| Compound | Theory | Remark | Result |
|---|---|---|---|
| amorphous Al50Ca34B16 oxynitride with 38% N | r2SCAN+rVV10 | a learned potential made the glass | harmonic specific heat at 100 K 0.276 J g⁻¹ K⁻¹; harmonic specific heat at 150 K 0.443 J g⁻¹ K⁻¹; harmonic specific heat at 200 K 0.579 J g⁻¹ K⁻¹; harmonic specific heat at 250 K 0.687 J g⁻¹ K⁻¹; harmonic specific heat at 300 K 0.772 J g⁻¹ K⁻¹; harmonic specific heat at 400 K 0.889 J g⁻¹ K⁻¹ |
| glassy In₀.₆₆Sn₀.₂Mg₀.₁₄O₁.₅₃ | r2SCAN+rVV10 | a learned potential made the glass | harmonic specific heat at 100 K 0.167 J g⁻¹ K⁻¹; harmonic specific heat at 150 K 0.247 J g⁻¹ K⁻¹; harmonic specific heat at 200 K 0.310 J g⁻¹ K⁻¹; harmonic specific heat at 250 K 0.355 J g⁻¹ K⁻¹; harmonic specific heat at 300 K 0.387 J g⁻¹ K⁻¹; harmonic specific heat at 400 K 0.427 J g⁻¹ K⁻¹ |
| amorphous Zn58Ga22W20 oxide | r2SCAN+rVV10 | a learned potential made the glass | harmonic specific heat at 100 K 0.202 J g⁻¹ K⁻¹; harmonic specific heat at 150 K 0.281 J g⁻¹ K⁻¹; harmonic specific heat at 200 K 0.341 J g⁻¹ K⁻¹; harmonic specific heat at 250 K 0.385 J g⁻¹ K⁻¹; harmonic specific heat at 300 K 0.418 J g⁻¹ K⁻¹; harmonic specific heat at 400 K 0.462 J g⁻¹ K⁻¹ |
| glassy Si₀.₇₁C₀.₂₃O₀.₀₆ (2.424 g/cm3) | r2SCAN+rVV10 | a learned potential made the glass | harmonic specific heat at 500 K 0.911 J g⁻¹ K⁻¹; harmonic specific heat at 600 K 0.950 J g⁻¹ K⁻¹ |
| glassy La–Hf–O (18.2 at.% La, 18.2 at.% Hf and 63.6 at.% O) | r2SCAN+rVV10 | a learned potential made the glass | harmonic specific heat at 100 K 0.140 J g⁻¹ K⁻¹; harmonic specific heat at 150 K 0.200 J g⁻¹ K⁻¹; harmonic specific heat at 200 K 0.244 J g⁻¹ K⁻¹; harmonic specific heat at 250 K 0.275 J g⁻¹ K⁻¹; harmonic specific heat at 300 K 0.296 J g⁻¹ K⁻¹; harmonic specific heat at 400 K 0.323 J g⁻¹ K⁻¹ |
| glassy Ge₀.₄₆As₀.₁₇Te₀.₂₄Se₀.₁₃ | r2SCAN+rVV10 | a learned potential made the glass | harmonic specific heat at 500 K 0.282 J g⁻¹ K⁻¹; harmonic specific heat at 600 K 0.283 J g⁻¹ K⁻¹ |
| amorphous Al54Ba25Si16Zr5 oxide | r2SCAN+rVV10 | a learned potential made the glass | harmonic specific heat at 100 K 0.213 J g⁻¹ K⁻¹; harmonic specific heat at 150 K 0.314 J g⁻¹ K⁻¹; harmonic specific heat at 200 K 0.398 J g⁻¹ K⁻¹; harmonic specific heat at 250 K 0.465 J g⁻¹ K⁻¹; harmonic specific heat at 300 K 0.519 J g⁻¹ K⁻¹; harmonic specific heat at 400 K 0.595 J g⁻¹ K⁻¹ |
| amorphous Ge10Te90 oxide | r2SCAN+rVV10 | a learned potential made the glass | harmonic specific heat at 100 K 0.184 J g⁻¹ K⁻¹; harmonic specific heat at 150 K 0.256 J g⁻¹ K⁻¹; harmonic specific heat at 200 K 0.309 J g⁻¹ K⁻¹; harmonic specific heat at 250 K 0.349 J g⁻¹ K⁻¹; harmonic specific heat at 300 K 0.378 J g⁻¹ K⁻¹; harmonic specific heat at 400 K 0.416 J g⁻¹ K⁻¹ |
| glassy Ga₀.₂₈As₀.₃₆Se₀.₃₆ | r2SCAN+rVV10 | a learned potential made the glass | harmonic specific heat at 100 K 0.222 J g⁻¹ K⁻¹; harmonic specific heat at 150 K 0.271 J g⁻¹ K⁻¹; harmonic specific heat at 200 K 0.295 J g⁻¹ K⁻¹; harmonic specific heat at 250 K 0.308 J g⁻¹ K⁻¹; harmonic specific heat at 300 K 0.315 J g⁻¹ K⁻¹; harmonic specific heat at 400 K 0.323 J g⁻¹ K⁻¹ |
| glassy Hf₀.₄Ta₀.₂₃Te₀.₃₇O₂.₁₁₅ | r2SCAN+rVV10 | a learned potential made the glass | harmonic specific heat at 500 K 0.357 J g⁻¹ K⁻¹; harmonic specific heat at 600 K 0.369 J g⁻¹ K⁻¹ |
| glassy Ta₀.₆₅Zr₀.₂₇Si₀.₀₈O₂.₃₂₅ | r2SCAN+rVV10 | a learned potential made the glass | harmonic specific heat at 100 K 0.140 J g⁻¹ K⁻¹; harmonic specific heat at 150 K 0.208 J g⁻¹ K⁻¹; harmonic specific heat at 200 K 0.262 J g⁻¹ K⁻¹; harmonic specific heat at 250 K 0.302 J g⁻¹ K⁻¹; harmonic specific heat at 300 K 0.333 J g⁻¹ K⁻¹; harmonic specific heat at 400 K 0.374 J g⁻¹ K⁻¹ |
| amorphous B51Al29Si20 oxide | r2SCAN+rVV10 | a learned potential made the glass | harmonic specific heat at 500 K 1.10 J g⁻¹ K⁻¹; harmonic specific heat at 600 K 1.18 J g⁻¹ K⁻¹ |
| glassy Ta₀.₅₅Nb₀.₄₅O₂.₅ | r2SCAN+rVV10 | a learned potential made the glass; the cells have voids | harmonic specific heat at 500 K 0.423 J g⁻¹ K⁻¹; harmonic specific heat at 600 K 0.439 J g⁻¹ K⁻¹ |
| amorphous Hf56La44 oxynitride with 24% N | r2SCAN+rVV10 | a learned potential made the glass | harmonic specific heat at 500 K 0.318 J g⁻¹ K⁻¹; harmonic specific heat at 600 K 0.326 J g⁻¹ K⁻¹ |
| melt-quenched amorphous Co₀.₄₉Fe₀.₄Hf₀.₁₁ | r²SCAN | a learned potential made the glass | harmonic specific heat at 100 K 0.203 J g⁻¹ K⁻¹; harmonic specific heat at 150 K 0.267 J g⁻¹ K⁻¹; harmonic specific heat at 200 K 0.299 J g⁻¹ K⁻¹; harmonic specific heat at 250 K 0.316 J g⁻¹ K⁻¹; harmonic specific heat at 300 K 0.326 J g⁻¹ K⁻¹; harmonic specific heat at 400 K 0.336 J g⁻¹ K⁻¹ |
| glassy Zr₀.₇₃Si₀.₂₇O₂ | r2SCAN+rVV10 | a learned potential made the glass | harmonic specific heat at 500 K 0.609 J g⁻¹ K⁻¹; harmonic specific heat at 600 K 0.635 J g⁻¹ K⁻¹ |